Crystal & Symmetry & System & Method & Result \\
\hline
Sr4Zn3Si & Pmm2, orthorhombic & - & DFT-r2SCAN & closest Zn–Zn contact distance 2.54 Å; shortest Zn–Si distance 2.59 Å; shortest Sr–Zn distance 3.24 Å; shortest Sr–Si distance 3.32 Å \\
Pt5Li & P4/mmm, tetragonal & lattice parameters set to Pt5Cu values & LDA (VWN) & density of states within about 0.2 eV of the Fermi energy 1.385 states/eV per atom \\
PbGdAuTe3 & Cmcm, orthorhombic & - & r2SCAN+rVV10 & absolute local spin moment on Gd including SOC 7.01 Bohr magnetons \\
KSbCl6 & C2/c & - & r2SCAN+rVV10 & principal EFG component Vzz at the K site -0.53 ×10²¹ V/m²; ηQ(K) 0.29; K quadrupolar coupling magnitude 0.767 MHz; K NQR frequency ν_NQR (highest line) 0.389 MHz; principal EFG component Vzz at the Sb site -2.87 ×10²¹ V/m²; ηQ(Sb) 0.46 \\